Simulation summary

crystal  space group  method  result
monoclinic Ca$_2$N$_3$V  C2/c  r²SCAN  conventional cell volume (Z = 8) 670.6 Å³
LiCd2Te2F13  P1  r²SCAN+D4  conventional cell volume (18 atoms) 262.1 Å³; volume per atom 14.56 Å³
C2H6Cd  P21/c  rVV10  conventional cell volume 188.3 Å³; number of formula units Z 2
Rh2TiAl  P63/mmc  r²SCAN  conventional cell volume (Z = 2) 121.2 Å³; volume per atom 15.15 Å³
hcp ruthenium  P6$_3$/mmc  GGA-PBE  conventional cell volume 27.43 Å³; number of atoms in the cell 2
rock-salt CaSe  Fm-3m  PET-MAD-S 1.6 (machine-learned potential)  conventional cell volume 209.9 Å³; number of formula units Z 4
triclinic Ba$_2$BiSn$_8$  P-1  r²SCAN  conventional cell volume (Z = 1) 346.7 Å³
Cu3Fe2O8  R3m  r²SCAN  conventional cell volume (hexagonal axes) 408.7 Å³; number of atoms in the cell 39; volume per atom 10.48 Å³
hR24-tungsten triboride  -  PET-OMat-S (machine-learned potential)  conventional cell volume (hexagonal axes, Z = 6) 221.8 Å³; volume per atom 9.240 Å³
tetragonal PdY$_3$Zn$_2$  P4/mmm  GGA-PBEsol  conventional cell volume (Z = 1) 128.0 Å³
hexagonal B$_2$Pd$_3$Y  P6/mmm  r²SCAN  conventional cell volume (Z = 1) 83.04 Å³; volume per atom 13.84 Å³
orthorhombic Co$_3$O$_8$P$_2$  Cmce  PET-OMat-S (machine-learned potential)  conventional cell volume (Z = 4) 534.5 Å³; volume per atom 10.28 Å³
trigonal CoMoTi$_4$  P3m1  r²SCAN  conventional cell volume (6 atoms) 92.22 Å³
tetragonal GeNbSc  I4/mmm  GGA-PBEsol  conventional cell volume 219.8 Å³; number of atoms in the cell 12
orthorhombic AgHS  Aem2  PET-OMat-S+D3(BJ) (machine-learned potential)  conventional cell volume (Z = 4) 214.7 Å³
tetragonal TlGaSe$_2$ (thallium gallium diselenide)  I4/mcm  r²SCAN  conventional cell volume 427.0 Å³; number of formula units Z 4; volume per atom 26.69 Å³